Gd3AsS5Cl2 [#9], 155Gd Mössbauer spectrum | r2SCAN meta-GGA | mean isomer shift against a source in SmPd3 0.58 mm/s